With r2SCAN, we obtain for CdZr4(PO4)6 [R-3] (at 300 K) a median speed (heat carriers) of 2.6 km/s and a median lifetime (heat carriers) of 2.6 ps.